Computed values

Formula  Symmetry  System  Method  Remark  Result  experiment
Zn2GaTaN4  Pmn21  temp. 300 K  r2SCAN  -  a-axis κ_ph within one 100 nm crystallite 14 W/(m·K); phonon thermal conductivity in the b direction inside one 100 nm grain 12 W/(m·K); grain-interior phonon thermal conductivity parallel to c at 100 nm grain size 16 W/(m·K)  -
PON  P1  -  r2SCAN  -  hole mass 4° off the a-axis 4.3 mₑ; effective mass of holes at 4° to the ab-plane normal 9.0 mₑ; effective mass of holes in the b direction 45 mₑ  -
Ta3W2Cu  P4/mmm  -  r2SCAN  -  cell length a 3.240 Å; lattice parameter c 9.279 Å; ρ 16.61 g/cc; average nearest-neighbor distance 2.752 Å; average distance d_avg from Cu to the 14 nearest atoms 2.918 Å  -
Mg8Pd2Si  C2/m  -  r2SCAN  -  4d orbital population per Pd atom (occupied states) 9.7; palladium 4d band centre (filled states only, Fermi level at zero) -3.44 eV; 3p orbital population per Si atom (occupied states) 4.4; silicon 3p band centre (filled states only, Fermi level at zero) -2.74 eV  -
BaAgSeF  P4/nmm  uniaxial strain ∥ [100]: +2%  HSE06  -  calculated band gap 2.2 eV  -
Zr3PtPdNiAl3  P-62m  -  MACE-MPA-0 (machine-learned potential)  -  bulk elastic modulus 133 GPa  -
Er3CuSnS7  P63  Er-site vacancy  r2SCAN with HSE06 band edges  further charges may be stable  unpaired electron count excluding 4f shells at charge +1 0.00; unpaired electron count excluding 4f shells at charge -2 1; unpaired electron count excluding 4f shells at charge -3 0.00  -
Mo3Co3Al2  R32  under an applied pressure of 8 GPa  PET-OMat-S (machine-learned potential)  -  lowest optical phonon frequency at Γ (imaginary shown as negative) 56.92 cm⁻¹  -
Sc4CuC2  Cmcm  -  r2SCAN  -  heat of formation -0.4 eV per atom  -
KEu2I5  P21/c  temp. 300 K  r2SCAN+rVV10  -  median mean free path (MFP) of heat-conducting phonons 13 nm; median velocity of the phonons responsible for heat conduction 1.3 km s⁻¹; median lifetime of heat-carrying phonons 7.7 ps  -
NaAgTcCl6  P-31c  -  r2SCAN  -  Weiss constant θ -22 K  -
Ti3N2(11-23) slab  R-3c  -  the study of adsorption in HSE06+D4 (starting from r2SCAN's structures)  -  HSE06+D4 adsorption energy of oxygen -2.87 eV  -
2H-SiC  P63mc  temperature: 300  r2SCAN+rVV10  -  r2SCAN Boltzmann-transport lattice thermal conductivity κ_l along the best-conducting direction at 300 K 515.98 W/(m·K); average lattice thermal conductivity κ_L at 300 K without isotope scattering (Boltzmann transport equation, r2SCAN) 555.48 W/(m·K); proportion of heat-carrying phonon scattering due to four-phonon interactions in an r2SCAN BTE calculation at 300 K 1.2 %; thermal-conductivity-weighted median phonon mean free path at 300 K from r2SCAN BTE calculations 987.3 nm; κ_L along a at 300 K (BTE, r2SCAN) 515.98 W/(m·K); b-axis lattice thermal conductivity at 300 K from the Boltzmann transport equation with r2SCAN 515.98 W/(m·K)  SiC (6H, P63mc): thermal conductivity 4.9 W/(cm K), or 490 W/(m K) (single crystal, in the basal plane, 300 K, n-type, N impurity 1e17 per cm3, longitudinal heat flow)
V2SiO4  Fd-3m  temp. 600 K  r2SCAN+U  -  frequency at which the normalised accumulated lattice thermal conductivity for 100 nm crystallites reaches 50% 143 cm⁻¹; frequency at which the normalised accumulated lattice thermal conductivity for 100 nm crystallites reaches 90% 270 cm⁻¹  -
WNi14Ga  P4/mmm  -  r2SCAN  -  calculated E_g^SOC 0.00 eV  -
YAP (YAlO3)  -  Y self-interstitial, growth conditions giving the lowest defect formation energy  r2SCAN with HSE06 band edges  -  formation energy at the VBM for charge state +2 1.53 eV; formation energy at the VBM for charge state +1 6.74 eV; formation energy at the VBM for charge state 0 13.15 eV; formation energy at the VBM for charge state -1 19.70 eV; formation energy at the VBM for charge state -2 26.51 eV  -
Sc5As4Se  I4/m  -  r2SCAN+rVV10, harmonic  -  r2SCAN frequency of the lowest optical mode at Γ (negative values denote imaginary frequencies) 115 cm⁻¹; frequency of the top phonon branch at Γ at the r2SCAN level, ignoring LO-TO splitting 253 cm⁻¹; r2SCAN frequency of the softest cell-doubling mode (imaginary shown as negative) 77 cm⁻¹; r2SCAN most negative phonon frequency (0 if no imaginary modes) 0 cm⁻¹; r²SCAN maximum phonon frequency ω_max 282 cm⁻¹; phonon DOS centroid (r2SCAN) 187 cm⁻¹  -
SrH2S2  P-3m1  -  r2SCAN+rVV10  -  cell length a 4.621 Å; lattice parameter c 5.838 Å; ρ 2.365 g/cc; average nearest-neighbor distance 1.675 Å  -
SrCu2S2(110) slab  I41/amd  -  r2SCAN  -  surface energy γ 0.5 J m⁻²  -
HfTa2  P63/mmc  (10-10) surface  RPBE  -  H adsorption energy (RPBE) -1.014 eV  -
SrGa2I4  C2/m  -  r2SCAN+rVV10 shifted to the HSE06 gap  -  refractive index in the long-wavelength limit 2.23; optical dielectric constant 4.97; RI at 589 nm 2.37; birefringence Δn at long wavelengths 0.042; birefringence at a wavelength of 589 nm 0.053; Abbe number V_d 11  -
Ta3GaC  Cmcm  -  r2SCAN  -  plasma frequency ω_p 3.39 eV; square root of the mean-square Fermi velocity 4.14 ×10⁵ m/s; λ × ρ_0 19.1 ×10⁻¹⁶ Ω m²; plasma frequency along the direction where it is lowest 2.70 eV; maximum plasma frequency 3.89 eV; product of resistivity and electron mean free path along the most favourable axis 15.3 ×10⁻¹⁶ Ω m²  -
CaIr2Al9  I41/amd  -  r2SCAN  -  shear modulus 53.7 GPa; modulus of elasticity 140 GPa; ν 0.30; ρ 5.59 g/cc; bulk modulus 118 GPa; universal elastic anisotropy (A_U) 0.18  -
InF3(01-12) [R-3c]/InGaSb2(100) [P-4m2] [zincblende (110)] stack  -  -  r2SCAN+rVV10  -  work of separation per unit area 0.833 J m⁻²; minimum atom–atom distance between film and substrate 1.90 Å; interface dipole Δ 0.293 eV  -
ZrNiGe  Pnma  -  r2SCAN  -  MCIA on diamond(001) (strain ≤ 2%) 152 Å²; ε_misfit (best simple match on diamond(001)) 8.2 %  -
Cs4Cd2PbGe  Amm2  -  r2SCAN  -  heat of formation -0.2 eV per atom  -
La2In2Si3Ge  P3m1  -  r2SCAN  -  ρ 5.699 g/cc; average nearest-neighbor distance 2.753 Å; cell length a 4.375 Å; lattice parameter c 11.68 Å; average distance d_avg from Si to the 3 nearest atoms 2.608 Å; average distance d_avg from Ge to the 3 nearest atoms 2.536 Å  -
RbCrGeS3  P21/m  -  r2SCAN  -  electron effective mass m_e* at 12° to [101] 0.70 mₑ; m_e*[010] 1.2 mₑ; electron effective mass m_e* at 2° to [10−1] 2.8 mₑ  -
TiIr2Pt  P4/mmm  -  r2SCAN  -  D(E_F) 0.35 per eV per atom  -
Bi2Ni2O7  Fd-3m  -  a learned potential, harmonic, on a structure that the potential relaxed and DFT didn't  -  minimum optical mode frequency at Γ from a machine-learning force field (MLFF, imaginary modes negative) -83 cm⁻¹; highest Γ-point phonon frequency without LO-TO splitting (machine-learning potential) 553 cm⁻¹; lowest cell-doubling zone-boundary phonon frequency (MLIP, imaginary modes shown as negative) -49 cm⁻¹; largest imaginary phonon frequency from a machine-learning potential (given as negative, 0 if none) -83 cm⁻¹; phonon ω_max (MLIP) 568 cm⁻¹  -
SrPbF6  Fm-3m  on the lattice of SrThF6  PBEsol  -  calculated band gap 3.4 eV  -
ScHfMo4  F-43m  at 2.5 GPa  HISS  -  lowest optical phonon frequency at Γ (imaginary shown as negative) 149.2 cm⁻¹  -